First-principles data

Task: estimate the r2SCAN+rVV10 result for C<sub>17</sub>H<sub>16</sub>O in #4.
Answer: formation energy per atom 0.0 eV atom⁻¹

Q: What does SCAN give for CsCu<sub>2</sub>I<sub>4</sub>Tl in #23 (remark: doubtful: it includes the strain energy of another functional's geometry)?
A: The formation energy per atom is -0.8 eV atom⁻¹.

Task: estimate the r2SCAN+rVV10 result for Hf2GaC in R-3m.
Answer: formation energy per atom -0.9 eV atom⁻¹

Q: What does r²SCAN give for Ta<sub>2</sub>Si (ditantalum silicide) in #140?
A: The formation energy per atom is -0.6 eV atom⁻¹.
In the lab, it shows a formation enthalpy of -125.5 kJ/mol (298 K).

Q: What does HSE06+D3(BJ) give for MoReS<sub>4</sub> in #59?
A: The formation energy per atom is -0.8 eV atom⁻¹.

Task: estimate the r²SCAN result for Au<sub>5</sub>BaCaSi<sub>2</sub> in #123.
Answer: formation energy per atom -0.5 eV atom⁻¹

Q: What does r2SCAN+rVV10 give for CrTiV2O10 in P-4m2?
A: The formation energy per atom is -2.4 eV atom⁻¹.

Q: What does LDA give for MgSi<sub>2</sub> in #166?
A: The formation energy per atom is 0.0 eV atom⁻¹.

Q: What does r²SCAN give for Nb4VS8 in P63/mmc?
A: The formation energy per atom is -1.4 eV atom⁻¹.

Task: estimate the BEEF-vdW result for CuRbSe<sub>3</sub>Zr in #63.
Answer: formation energy per atom -1.1 eV atom⁻¹

Q: What does PBEsol give for InLaLi in #194?
A: The formation energy per atom is -0.4 eV atom⁻¹.

Task: estimate the r2SCAN+rVV10 result for Cl<sub>4</sub>CsH<sub>18</sub>N<sub>6</sub>O<sub>8</sub>Ru in #148.
Answer: formation energy per atom -0.5 eV atom⁻¹